rhombohedral GaZnRh₂Sc₄ (R3̄m) | DFT (r2SCAN) | nearest-neighbour bond length d(Sc–Zn): 2.82 Å | nearest-neighbour bond length d(Sc–Rh): 2.83 Å | nearest-neighbour bond length d(Sc–Ga): 2.84 Å